DFT results

formula & symmetry & case & functional & remark & substitution energy [eV] \\
\hline
L10 AuCu & P4/mmm, No. 123 & W$_{\mathrm{Cu}}$, 1 in 16 & rev-vdW-DF2 & doubtful: it includes the strain energy of another functional's geometry & 2.2 \\